(100)-oriented CaInClBr2 surface [Cmcm, No. 63], film thickness 8.5 Å
functional: GGA-PBEsol
surface energy γ: 0.29 J m-2